Computed values

MS-PBEl gives PdTa in P4/nmm, no. 129 (uniaxial strain ε = +2% along [100]) an electronic density of states near the Fermi level (within about 0.2 eV) of 0.529 states/eV per atom, an average electron speed at the Fermi level of 4.605 10⁵ m/s, a strain energy per atom of 2.305 meV atom⁻¹ and a stress along the uniaxial loading direction (positive for tension) of 2.161 GPa.

DFT-r2SCAN gives an Al_Sn center (9-fold site) in Sn4La10O3 in I4/mmm, no. 139 (1 in every 8 substituted) an a of 5.012 Å, a c-axis length of 37.08 Å, an average distance from the impurity site to the 9 nearest atoms of 3.432 Å and a volume change per atom of -0.293 %.

DFT-r2SCAN predicts that Ba4In3 in C2/c has a D(EF) of 0.84 per eV per atom.

r2SCAN+U gives W2ZnCuO8 in P1, no. 1 a Néel temperature TN of 4.3 K, a magnetic ordering temperature in the mean-field approximation of 6.9 K, a θCW of -6.5 K, a spin-wave bandwidth of 3.9 meV, a spin-wave velocity vsw (maximum) of 2.9 km/s and a lowest magnon velocity of 0.52 km/s.

DFT-r2SCAN gives AlCu9 in Amm2, no. 38 a ΔHf of -0.04 eV/atom.

r2SCAN+U gives huanghoite-(Ce) (BaCeC2O6F) a VBM offset between the two spin channels of 1.83 eV and a width of the fully spin-polarized energy window above the CBM of 0.89 eV.

r2SCAN+rVV10 with HSE06 band edges predicts that a N_S center in In2Ag2Te3S in C2, no. 5 (at the allowed chemical potentials that minimize its formation energy) has a formation energy with the Fermi level at midgap of 2.94 eV.

r2SCAN+SOC gives InCrRh2 in I4/mmm, no. 139 a Rh orbital magnetic moment (spin quantization axis along [0 1 0.05]) of 0.017 μB and an orbital moment of Rh for a-axis magnetisation of 0.004 μB.

r2SCAN with HSE06 band edges gives a Li_Sr center in SrO2H2 in Pnma, no. 62 (remark: further charges may be stable) a number of unpaired electrons per defect of charge 0 of 1 and a number of unpaired electrons per defect of charge -1 of 0.00.

r2SCAN+rVV10 with HSE06 band edges predicts that S on Ge's site in Ag2GeTeS2 in Imm2 has a number of unpaired electrons per defect of charge +1 of 1, a number of unpaired electrons per defect of charge 0 of 0.00 and a number of unpaired electrons per defect of charge -1 of 1.

DFT-PBEsol predicts that VAl3Fe6Si2 in Cmmm, no. 65 (under uniaxial strain of +1.6% in the [001] direction, other dimensions fixed) has a softest optical mode frequency at q = 0 (negative if unstable) of 185.0 cm-1.

PBE0 predicts that Mn substituting for Mg in MgAl2O4 in Cmcm (1 in 6) has a calculated largest spacing between adjacent energy levels near the Fermi level of 5.993 eV, a calculated ε(lowest unoccupied) − ε(highest occupied) of 5.993 eV, a total spin moment ms of the cell of 5 μB and a highest spin moment of any atom of 4.350 μB.

DFT-r2SCAN gives Ga5Ag4Ca2 in Immm, no. 71 a mean atomic volume of 20.0 A^3/atom.

DFT-r2SCAN predicts that Zn5AuRh4 in P4/mmm, no. 123 has a D(EF) of 0.34 per eV per atom.

DFT-r2SCAN gives Au15Sr2Sb2 in R-3m, no. 166 an average Bader volume per Sr atom of 18.4 Å^3, an average Bader volume per Au atom of 20.6 Å^3 and an average Bader volume per Sb atom of 24.0 Å^3.

r2SCAN+rVV10 gives CdCuAgSiTe4 in I-4, no. 82 an average QTAIM charge of Ag of 0.11 e, an average QTAIM charge of Cu of 0.21 e, an average QTAIM charge of Cd of 0.60 e, an average QTAIM charge of Si of 0.85 e and an average QTAIM charge of Te of -0.44 e.

r2SCAN+rVV10 predicts that SnZn2Sb2 in I4cm, no. 108 has a principal EFG component Vzz at the Zn site of -2.13 ×10²¹ V/m², a (Vxx − Vyy)/Vzz at the Zn site of 0.22, a Zn quadrupolar coupling constant CQ (absolute value) of 6.29 MHz, a highest pure quadrupole resonance frequency of zinc of 1.87 MHz, a principal EFG component Vzz at the Sn site of -5.98 ×10²¹ V/m² and a (Vxx − Vyy)/Vzz at the Sn site of 0.00.

DFT-r2SCAN predicts that CdAu2Ca5 in I4/mcm, no. 140 has an optical reflectivity R at 450 nm of 73 %, an optical reflectivity R at 550 nm of 74 %, an optical reflectivity R at 633 nm of 72 % and an optical reflectivity R at 650 nm of 71 %.

DFT-r2SCAN predicts that LiYb2Cl5 in C2/c has a density-of-states mass of conduction electrons of 0.38 m₀, an electron effective density of states (Nc) at room temperature of 5.9e+18 cm⁻³, a CB1–CB2 separation of 0.70 eV and an energy separation ΔE to the next valence band of 0.00 eV.

r2SCAN+SOC predicts that K2AgSb in Cmcm (remark: The undoped crystal's own electrons and holes change the coefficient by 10 μV/K or more up to 10¹⁸ per cm³ at 900 K, and the second set's often at heavier doping and lower temperature too. Those values hang on the gap, and on giving electrons and holes the same relaxation time. r2SCAN usually makes a gap too narrow. HSE06 gives these bands a gap of 1.67 eV) has a σaa/τ at zero doping and T = 900 K of 0.00091 ×10¹⁸ per Ω m s, a conductivity-to-relaxation-time ratio (undoped, b direction, 900 K) of 0.00085 ×10¹⁸ per Ω m s and an intrinsic c-axis conductivity normalised by the relaxation time τ at 900 K of 0.0034 ×10¹⁸ per Ω m s.

PBEsol+SOC predicts that Ir2BaP2 in I4/mmm, no. 139 has a SC gap of 0.32 meV, a relative spread of SC gap values of 41 %, a superconducting London penetration depth of 61 nm, a SC coherence length (ξ) of 200 nm, a γ (with electron-phonon mass enhancement) of 9.8 mJ/(K² mol of formula units) and an electronic density of states N(EF) for both spin directions of 0.53 per eV per atom.

DFT-HSE06 predicts that a N_B-C_B pair in h-BN in P63/mmc, no. 194 (remark: some electrons of C_B–N_B(-2) may be the host's own; the host may rearrange around N_B(-1)) has a binding energy (C_B^-1 + N_B^-1 -> (C_B–N_B)^-2, isolated defects minus complex) of 1.84 eV.

DFT-r2SCAN predicts that Ag4TiSc in P4/mmm, no. 123 has a magnetic moment of 0.00 μB/atom.

PET-OMat-S (machine-learned potential) gives Ag2Pd5Ni in P2/m, no. 10 a GH of 47.30 GPa, an aggregate Young's modulus Y (VRH) of 127.9 GPa, a νH of 0.352, a vL (polycrystal) of 4.359 km/s, a transverse acoustic velocity vT in polycrystalline form of 2.082 km/s and a Debye temperature from elastic wave velocities of 280.6 K.